Calculated properties

In2PdTi (space group P4/mmm) was studied in r2SCAN, where its density of states at the Fermi energy equals 0.41 per eV per atom.

Sr3Ni4As4 (space group Immm) was studied in r2SCAN, where its density of states at the Fermi energy equals 0.61 per eV per atom.

Mg2Sc4Zr (space group Cmmm) was studied in r2SCAN, where its density of states at the Fermi energy equals 0.94 per eV per atom.

Y6Ag2C (space group P21/c) was studied in r2SCAN, where its density of states at the Fermi energy equals 1.02 per eV per atom.

AuCNb2 (space group R-3m) was studied in r2SCAN, where its density of states at the Fermi energy equals 0.51 per eV per atom.

Within r2SCAN, BPd3 (space group Imm2) is found to have a density of states at the Fermi energy of 0.30 per eV per atom.

Mo5Nb6Ti (space group Cmmm) was studied in r2SCAN, where its density of states at the Fermi energy equals 0.91 per eV per atom.

GaMnNi4 (space group C2/m) was studied in r2SCAN, where its density of states at the Fermi energy equals 0.67 per eV per atom.

Within r2SCAN, CoFe2Ni5 (space group Pbam) is found to have a density of states at the Fermi energy of 0.39 per eV per atom.

Within r2SCAN, FePt2Ta (space group P4/mmm) is found to have a density of states at the Fermi energy of 0.61 per eV per atom.

Within r2SCAN, Ga4MgPt3Y2 (space group P-4m2) is found to have a density of states at the Fermi energy of 0.50 per eV per atom.

Within r2SCAN, Ge2Ir7La3 (space group R-3m) is found to have a density of states at the Fermi energy of 0.67 per eV per atom.

AlCaNi (space group Pnma) was studied in r2SCAN, where its density of states at the Fermi energy equals 0.50 per eV per atom.

Na2Cu2S3 (space group C2/m) was studied in r2SCAN, where its density of states at the Fermi energy equals 0.59 per eV per atom.

Within r2SCAN, Sr2CaPdPt6B2 (space group R-3m) is found to have a density of states at the Fermi energy of 0.17 per eV per atom.

Within r2SCAN, V6MoAl (space group Amm2) is found to have a density of states at the Fermi energy of 1.16 per eV per atom.